Calculations on AlNi2Co7 (P4/mmm, tetragonal) with r2SCAN meta-GGA yield a volume of the unit cell (10 atoms) of 111.2 Å³ and a volume per atom of 11.12 Å³.